At the PET-MAD-S 1.6 (machine-learned potential) level, CSnTi₃ (space group P4/mbm) (remark: doubtful) shows a volume of the unit cell of 150.7 Å³ and a number of formula units Z of 2.